Crystal, Space group, Case, Method, Result
MnPd4PtAs, "P4/mmm, no. 123", -, DFT (r2SCAN), manganese site moment 4.24 Bohr magnetons; palladium site moment 0.06 Bohr magnetons; platinum site moment 0.14 Bohr magnetons
Ba3Bi2O, "Cmcm, no. 63", -, r2SCAN+rVV10, bulk elastic modulus 33 GPa
RuPt2Sn4, "R-3m, no. 166", -, DFT (r2SCAN), interband ε2 at 0.5 eV 38; interband ε2 at 0.75 eV 30; interband ε2 at 1 eV 34; interband ε2 at 1.25 eV 25; interband ε2 at 1.5 eV 21; interband ε2 at 2 eV 16
rocksalt scandium(III) nitride, "Fm-3m, no. 225", -, DFT (r2SCAN), lattice dilation term of the bandgap temperature coefficient at room temperature 0.04 meV/K; band gap shift due to zero-point lattice expansion 14 meV; thermal expansion (TE) correction to the static-lattice bandgap at room temperature 20 meV
C2H10As2N2O4, "C2/c, no. 15", self-localized electron, r2SCAN+rVV10, EST 0.91 eV; energy level below the conduction band minimum 2.86 eV; strain energy of the distorted lattice 1.95 eV
ScZr2Ni2, "C2/m, no. 12", -, DFT (r2SCAN), C44 43.7 GPa; C55 33.7 GPa; C66 18.3 GPa; C15 19.1 GPa; C25 -1.8 GPa; C35 -5.2 GPa
BaCuTe2, "P4/nmm, no. 129", "+1% (001) biaxial strain, out-of-plane dimension fixed", rVV10, calculated Eg 0.00 eV
MgMoN2, P-6m2, -, DFT (r2SCAN), formation energy from the elements -0.94 eV/atom
AgAlSiS4, "I-4, no. 82", -, DFT (r2SCAN), shear modulus of elasticity 19.6 GPa; E-modulus 51.2 GPa; Poisson coefficient 0.31; crystallographic density Dx 3.12 g cm⁻³; B 43.8 GPa; universal anisotropy index A^U 1.0
NiCu2, I4/mmm, -, CHGNet 0.3.0 (machine-learned potential), cell volume per atom 11.4 A^3/atom
ordered Hg0.5Cd0.5O, "R-3m, no. 166", substitutional F on the O site, hybrid DFT (HSE06), transition level ε(0/+1) measured from the VBM 1.76 eV; transition level ε(0/+1) measured down from the CBM 0.16 eV
ferroelectric caesium dihydrogen arsenate, -, -, M06-SX, calculated widest DOS gap near the Fermi level EF 6.402 eV; calculated HOMO-LUMO gap 6.402 eV